At the PET-MAD-S 1.6 (machine-learned potential) level, Ag2ClBr [Amm2] shows a cell volume of 177.3 Å³, a number of formula units Z of 2 and a volume per atom of 22.16 Å³.

At the PET-OMat-S (machine-learned potential) level, Y2CoAuC [Cmmm] shows a cell volume (Z = 2) of 182.2 Å³.

At the DFT (PBE) level, MnFe3Co2Si2 [P-4m2] shows a cell volume (8 atoms) of 87.84 Å³.

At the DFT (r2SCAN) level, inverse spinel MgIn2S4 [Imma] shows a cell volume (Z = 4) of 623.0 Å³ and a volume per atom of 22.25 Å³.